DFT (r2SCAN) gives Nb2PdPt3 (Pmm2) a reflectance (λ = 450 nm) of 54 %, a reflectance (λ = 550 nm) of 54 %, a reflectance (λ = 633 nm) of 56 % and a reflectance (λ = 650 nm) of 57 %. DFT (r2SCAN) predicts that cubic CuTi3C (#221) has a reflectance (λ = 450 nm) of 46 %, a reflectance (λ = 550 nm) of 58 %, a reflectance (λ = 633 nm) of 50 % and a reflectance (λ = 650 nm) of 47 %. DFT (r2SCAN) predicts that rhombohedral Ti3RhS6 (#148) has a reflectance (λ = 450 nm) of 34 %, a reflectance (λ = 550 nm) of 34 %, a reflectance (λ = 633 nm) of 44 % and a reflectance (λ = 650 nm) of 44 %. DFT (r2SCAN) gives tetragonal Zn5PdMg2 (#139) a reflectance (λ = 450 nm) of 76 %, a reflectance (λ = 550 nm) of 80 %, a reflectance (λ = 633 nm) of 81 % and a reflectance (λ = 650 nm) of 81 %. DFT (r2SCAN) predicts that orthorhombic Zn3PtLa2 (#25) has a reflectance (λ = 450 nm) of 49 %, a reflectance (λ = 550 nm) of 56 %, a reflectance (λ = 633 nm) of 67 % and a reflectance (λ = 650 nm) of 68 %. DFT (r2SCAN) gives monoclinic In2Au7Ge2 (#12) a reflectance (λ = 450 nm) of 71 %, a reflectance (λ = 550 nm) of 74 %, a reflectance (λ = 633 nm) of 73 % and a reflectance (λ = 650 nm) of 72 %. DFT (r2SCAN) gives tetragonal Au4AgLa2Si3 (#115) a reflectance (λ = 450 nm) of 49 %, a reflectance (λ = 550 nm) of 51 %, a reflectance (λ = 633 nm) of 51 % and a reflectance (λ = 650 nm) of 50 %. DFT (r2SCAN) predicts that Sc3Zn7Ga4 (C2/m) has a reflectance (λ = 450 nm) of 56 %, a reflectance (λ = 550 nm) of 58 %, a reflectance (λ = 633 nm) of 58 % and a reflectance (λ = 650 nm) of 59 %. DFT (r2SCAN) predicts that rhombohedral Zn17Lu2 (#166) has a reflectance (λ = 450 nm) of 67 %, a reflectance (λ = 550 nm) of 60 %, a reflectance (λ = 633 nm) of 60 % and a reflectance (λ = 650 nm) of 61 %. r2SCAN+rVV10 gives tetragonal Zn3Sr4Sb8 (#121) a reflectance (λ = 450 nm) of 35 %, a reflectance (λ = 550 nm) of 23 %, a reflectance (λ = 633 nm) of 45 % and a reflectance (λ = 650 nm) of 50 %. DFT (r2SCAN) gives hexagonal Ir3ThB2 (#191) a reflectance (λ = 450 nm) of 47 %, a reflectance (λ = 550 nm) of 55 %, a reflectance (λ = 633 nm) of 57 % and a reflectance (λ = 650 nm) of 57 %. DFT (r2SCAN) gives Ni3Zn2Al8 (Cmmm) a reflectance (λ = 450 nm) of 55 %, a reflectance (λ = 550 nm) of 54 %, a reflectance (λ = 633 nm) of 49 % and a reflectance (λ = 650 nm) of 49 %. DFT (r2SCAN) gives orthorhombic AgCu5 (#65) a reflectance (λ = 450 nm) of 57 %, a reflectance (λ = 550 nm) of 67 %, a reflectance (λ = 633 nm) of 72 % and a reflectance (λ = 650 nm) of 75 %. DFT (r2SCAN) gives HfNbAl6 (P4/mmm) a reflectance (λ = 450 nm) of 54 %, a reflectance (λ = 550 nm) of 51 %, a reflectance (λ = 633 nm) of 50 % and a reflectance (λ = 650 nm) of 51 %. DFT (r2SCAN) predicts that orthorhombic Al8Zn3Y3 (#71) has a reflectance (λ = 450 nm) of 62 %, a reflectance (λ = 550 nm) of 62 %, a reflectance (λ = 633 nm) of 60 % and a reflectance (λ = 650 nm) of 60 %. DFT (r2SCAN) gives rhombohedral AlPt2Ba (#166) a reflectance (λ = 450 nm) of 49 %, a reflectance (λ = 550 nm) of 52 %, a reflectance (λ = 633 nm) of 56 % and a reflectance (λ = 650 nm) of 56 %. DFT (r2SCAN) predicts that orthorhombic Al3Nb3Ti2 (#47) has a reflectance (λ = 450 nm) of 53 %, a reflectance (λ = 550 nm) of 54 %, a reflectance (λ = 633 nm) of 57 % and a reflectance (λ = 650 nm) of 59 %. DFT (r2SCAN) gives Y3Ni2 (R-3) a reflectance (λ = 450 nm) of 54 %, a reflectance (λ = 550 nm) of 58 %, a reflectance (λ = 633 nm) of 58 % and a reflectance (λ = 650 nm) of 58 %. r2SCAN+rVV10 gives orthorhombic Sn3Te2Se (#71) a reflectance (λ = 450 nm) of 69 %, a reflectance (λ = 550 nm) of 72 %, a reflectance (λ = 633 nm) of 72 % and a reflectance (λ = 650 nm) of 71 %. DFT (r2SCAN) gives orthorhombic InZnTiMg (#47) a reflectance (λ = 450 nm) of 44 %, a reflectance (λ = 550 nm) of 51 %, a reflectance (λ = 633 nm) of 54 % and a reflectance (λ = 650 nm) of 54 %. DFT (r2SCAN) predicts that AuCu3-type Ir3U has a reflectance (λ = 450 nm) of 50 %, a reflectance (λ = 550 nm) of 55 %, a reflectance (λ = 633 nm) of 50 % and a reflectance (λ = 650 nm) of 51 %. DFT (r2SCAN) gives monoclinic Ga3Cu8 (#12) a reflectance (λ = 450 nm) of 56 %, a reflectance (λ = 550 nm) of 66 %, a reflectance (λ = 633 nm) of 73 % and a reflectance (λ = 650 nm) of 74 %. DFT (r2SCAN) gives orthorhombic In8Ag3La3 (#71) a reflectance (λ = 450 nm) of 58 %, a reflectance (λ = 550 nm) of 59 %, a reflectance (λ = 633 nm) of 61 % and a reflectance (λ = 650 nm) of 61 %. DFT (r2SCAN) gives cubic InZnY2 (#225) a reflectance (λ = 450 nm) of 56 %, a reflectance (λ = 550 nm) of 54 %, a reflectance (λ = 633 nm) of 55 % and a reflectance (λ = 650 nm) of 55 %. DFT (r2SCAN) predicts that tetragonal SnAl3Pd4La2 (#115) has a reflectance (λ = 450 nm) of 46 %, a reflectance (λ = 550 nm) of 60 %, a reflectance (λ = 633 nm) of 67 % and a reflectance (λ = 650 nm) of 67 %. DFT (r2SCAN) predicts that orthorhombic Zn3NiY2 (#25) has a reflectance (λ = 450 nm) of 57 %, a reflectance (λ = 550 nm) of 60 %, a reflectance (λ = 633 nm) of 67 % and a reflectance (λ = 650 nm) of 68 %. DFT (r2SCAN) predicts that tetragonal GaRu2Ge (#123) has a reflectance (λ = 450 nm) of 54 %, a reflectance (λ = 550 nm) of 44 %, a reflectance (λ = 633 nm) of 37 % and a reflectance (λ = 650 nm) of 35 %. DFT (r2SCAN) gives orthorhombic In11Ba3 (#71) a reflectance (λ = 450 nm) of 66 %, a reflectance (λ = 550 nm) of 63 %, a reflectance (λ = 633 nm) of 63 % and a reflectance (λ = 650 nm) of 63 %. DFT (r2SCAN) gives orthorhombic AlMgBa (#62) a reflectance (λ = 450 nm) of 58 %, a reflectance (λ = 550 nm) of 53 %, a reflectance (λ = 633 nm) of 54 % and a reflectance (λ = 650 nm) of 56 %. DFT (r2SCAN) gives cubic thorium monosulfide (#225) a reflectance (λ = 450 nm) of 38 %, a reflectance (λ = 550 nm) of 74 %, a reflectance (λ = 633 nm) of 80 % and a reflectance (λ = 650 nm) of 81 %. DFT (r2SCAN) gives cubic IrTiSr2O6 (#225) a reflectance (λ = 450 nm) of 27 %, a reflectance (λ = 550 nm) of 28 %, a reflectance (λ = 633 nm) of 19 % and a reflectance (λ = 650 nm) of 18 %. DFT (r2SCAN) predicts that orthorhombic Mn5SiC (#63) has a reflectance (λ = 450 nm) of 49 %, a reflectance (λ = 550 nm) of 51 %, a reflectance (λ = 633 nm) of 53 % and a reflectance (λ = 650 nm) of 52 %.